## monoclinic C26H20N2O4Te4 (space group C2/c)
rVV10 results
average nearest-neighbor distance at the 2-coordinate Te site: 2.103 Å